DFT results

Mg3CaCs4F12 (space group R-3m, #166) by DFT-r2SCAN (remark: without LO-TO splitting) → highest zone-center phonon frequency 546 cm-1
ordered PbGe0.5Sn0.5 (space group P3m1, #156), -1.6% (0001) biaxial strain by DFT-r2SCAN (remark: without LO-TO splitting) → highest zone-center phonon frequency 183 cm-1